- HfGe in Cmcm: PBEsol conventional cell volume (8 atoms) 142.1 Å³
- tetragonal LiNaRb2S2 in P-4m2, tetragonal: PBEsol cell volume V 151.2 Å³, number of formula units Z 1
- tetragonal NiCoLaAs2 in I-4m2, tetragonal: SevenNet-0 (machine-learned potential) volume of the conventional unit cell 173.2 Å³, number of atoms in the cell 10
- trigonal BiSn5Rh6 in P3, trigonal: r2SCAN unit cell volume (Z = 2) 421.9 Å³
- orthorhombic AuTlS in Pmma, orthorhombic: r2SCAN+rVV10 unit cell volume 154.9 Å³, number of atoms in the cell 6
- monoclinic MnPdSrSiGe in C2, monoclinic: PET-OMat-S (machine-learned potential) unit cell volume (10 atoms) 184.1 Å³
- corundum-type Mg4Ta2O9 in P-3c1: optB86b-vdW cell volume V 326.7 Å³, number of formula units Z 2
- orthorhombic Cu2GeSe3 in Imm2, orthorhombic: LDA cell volume V 249.0 Å³, number of atoms in the cell 12, volume per atom 20.75 Å³
- orthorhombic Mo2WNb in Immm, orthorhombic: r2SCAN cell volume (8 atoms) 129.8 Å³
- YSn2 in P6/mmm: SCAN volume of the unit cell (3 atoms) 79.75 Å³, volume per atom 26.58 Å³
- monoclinic Ga20MnY11O48 in C2, monoclinic: r2SCANh cell volume V 1832 Å³, number of atoms in the cell 160
- tetragonal ZnMgGeS4 in I-4, tetragonal: PBEsol+D3(BJ) volume of the conventional unit cell (Z = 2) 283.9 Å³, volume per atom 20.28 Å³